Simulation summary

Q: What does r2SCAN+rVV10 give for I4/mmm SrGa4(112) on I4/mmm Pt2Si(100)?
A: The work of separation is 2.16 J/m², the shortest distance across is 2.49 Å and the contact potential is -1.46 eV.

Q: What does r2SCAN+U give for orthorhombic copper cobalt oxide (Cu3Co9O16) (space group C222)?
A: The formation energy is -1.15 eV per atom.

Q: What does r²SCAN give for ZrPdCuAl (space group P63mc)?
A: The absorption of a small sphere in water (400 to 700 nm) is 11 μm²/μm³ and the absorption of a small sphere in water (700 to 1350 nm) is 8.0 μm²/μm³.

Task: estimate the r2SCAN+rVV10 with HSE06 band edges result for the Pt(111)/zinc blende-structured BN(110) interface.
Answer: electron barrier 3.05 eV

Task: estimate the HSE06 result for triclinic C24H31KN4O16 (space group P-1).
Answer: calculated band gap 3.25 eV

Task: estimate the r²SCAN result for CsNO3 (space group P31).
Answer: isochoric specific heat at 298 K 0.435 J/(g K)

Task: estimate the r²SCAN result for Y6Cu5Ag (space group Cmmm).
Answer: elastic constant (C11) 123 GPa, elastic constant (C12) 50.5 GPa, elastic constant (C13) 49.6 GPa, elastic constant (C22) 123 GPa, elastic constant (C23) 49.4 GPa and elastic constant (C33) 124 GPa

Q: What does r²SCAN give for tetragonal scandium iron phosphide (ScFe2P2) (space group I4/mmm) (remark: metallic, and in good metals electrons carry most of the heat)?
A: The bulk over shear modulus is 1.51, the longitudinal sound speed is 7.92 km/s, the transverse sound speed is 4.69 km/s, the mean sound speed is 5.20 km/s, the Debye temperature is 665 K and the minimum lattice thermal conductivity is 1.8 W/(m K).

Task: estimate the r²SCAN result for orthorhombic intermetallic Au2AgAl (space group Imm2).
Answer: unscreened plasma energy of free electrons 6.67 eV, least unscreened plasma energy over polarisations 5.52 eV, plasmonic quality −ε1/ε2 at 633 nm 1.1, sunlight absorbed by an opaque piece 26 %, daylight through a 10 nm film 28 % and width of hyperbolic range 0.00 eV

Q: What does HSE06+SOC give for conduction electrons in monoclinic BiSb3Te3S3 (space group Cm)?
A: The Seebeck coefficient at 900 K (doping 1e+18 per cm³) is -93 μV/K, the Seebeck coefficient at 900 K (doping 1e+19 per cm³) is -236 μV/K and the Seebeck coefficient at 900 K (doping 1e+20 per cm³) is -138 μV/K.

Task: estimate the PBEsol result for orthorhombic zinc silicon nitride (space group Pna21) (+0.5% (001) biaxial strain).
Answer: lowest optical phonon at the zone centre (negative if imaginary) 140.3 cm⁻¹, mean electronic relative permittivity 5.211 and long-wavelength refractive index (mean over directions) 2.283
In experiments on ZnSiN2 (Pna21), the refractive index is 2.179 (film, at 676.4 nm, in the basal plane, TE min guided mode, assumed to be n_x).

Task: estimate the r2SCAN+rVV10 result for orthorhombic cesium rubidium aluminum antimonide (Cs2RbAlSb2) (space group Ibam).
Answer: electron mass (along a) 0.16 m_e, electron mass (along b) 0.24 m_e and electron mass (along c) 0.25 m_e

Q: What does OFR2 give for MnRu (space group P4/mmm)?
A: The density of states within about 0.4 eV of the Fermi level is 1.114 states/eV per atom and the largest spin moment on one atom is 2.100 μB.

Q: What does r²SCAN give for orthorhombic strontium iridium oxide (Sr3IrO5) (space group Pnnm)?
A: The volume is 14.6 Å³ per atom.

Q: What does r2SCAN+U give for Ba2CaCuSb2F14 (space group C2/c)?
A: The field gradient Vzz (Ba) is -8.77 ×10²¹ V/m², the field gradient's asymmetry (Ba) is 0.75, the quadrupole coupling size (Ba) is 50.1 MHz, the highest NQR line (Ba) is 27.3 MHz, the field gradient Vzz (Ca) is -2.33 ×10²¹ V/m² and the field gradient's asymmetry (Ca) is 0.69.

Q: What does r²SCAN give for trigonal Cr2K2HAsO10 (space group P3221)?
A: The gap slope with pressure is 4.2 meV/GPa, the calculated gap slope with log volume is -0.11 eV, the calculated least direct gap slope with log volume is -0.07 eV and the hydrostatic bulk modulus is 26.1 GPa.

Q: What does r²SCAN give for monoclinic intermetallic V2W2Mo3 (space group C2/m)?
A: The elastic constant (C46) is -5.5 GPa.

Q: What does r²SCAN give for HfPdCuAl (space group F-43m)?
A: The mean Bader charge (Hf) is 1.63 e, the mean Bader charge (Pd) is -1.88 e, the mean Bader charge (Cu) is -0.86 e and the mean Bader charge (Al) is 1.11 e.

Task: estimate the PBEsol result for rhombohedral sodium lutetium niobium oxide (NaLu2NbO6) (space group R3).
Answer: volume 13.0 Å³ per atom

Q: What does PBEsol give for NiZrO3 (space group R-3)?
A: The largest spin moment on one atom is 1.517 μB.

Q: What does r2SCAN+U give for pyrochlore manganese pyroantimonate (300 K)?
A: The frequency below which heat is carried (50%) is 66 cm-1 and the frequency below which heat is carried (90%) is 383 cm-1.

Task: estimate the r²SCAN result for monoclinic intermetallic La6Co3Zn (space group P21/m).
Answer: net magnetic moment 0.09 μB per atom

Q: What does r²SCAN give for rhombohedral MgBa2C6O6N6 (space group R-3)?
A: The quadrupole coupling size (Mg) is 2.35 MHz, the highest NQR line (Mg) is 0.705 MHz, the field gradient Vzz (C) is 3.05 ×10²¹ V/m², the field gradient's asymmetry (C) is 0.17, the field gradient Vzz (O) is 12.4 ×10²¹ V/m² and the field gradient's asymmetry (O) is 0.95.

Q: What does r2SCAN+rVV10 give for F-43m SiC(100) on Pnma Sr3GeO(010)?
A: The work of separation is 2.33 J/m², the shortest distance across is 1.60 Å and the interface dipole is 3.40 eV.

Q: What does PBEsol give for BaPbHfNbO6 (space group P4/nmm) (remark: doubtful: the average over energy may be far from the value at the Fermi level itself, and can even change the other way)?
A: The density of states within about 0.4 eV of the Fermi level is 0.323 states/eV per atom.

Q: What does r2SCAN+rVV10 give for a-Al21.9Si11B4.9O62.2 (remark: a learned potential made the glass)?
A: The density is 2.699 g/cm³, the Young's modulus is 97.712 GPa, the mean coordination of the cations is 4.171, the mean bond length is 1.714 Å and the formation energy is -3.012 eV/atom.

Task: estimate the PBEsol result for the (010) surface of AuCu5 (space group Cmmm) (11.0 Å film).
Answer: work function 4.69 eV

Q: What does r2SCAN+U give for rhombohedral cobalt titanium fluoride (CoTiF6) (space group R-3) (300 K)?
A: The frequency below which heat is carried in 100 nm grains (50%) is 76 cm-1 and the frequency below which heat is carried in 100 nm grains (90%) is 307 cm-1.

Task: estimate the WC result for PtCoO2 (space group R-3m) (+1.5% uniaxial strain along [0001]).
Answer: density of states within about 0.2 eV of the Fermi level 0.226 states/eV per atom and mean Fermi velocity 5.147 10⁵ m/s

Task: estimate the HSE06 result for tetragonal cesium cobalt fluoride (Cs2CoF4) (space group I4/mmm).
Answer: sizes of the largest moments within atomic spheres (Co) 2.63 μB

Q: What does r²SCAN give for InO (space group I4/mmm)?
A: The volume is 18.2 Å³ per atom.

Task: estimate the HSE06 result for Mg3HgO4 (space group C2/m).
Answer: calculated smallest direct gap 2.668 eV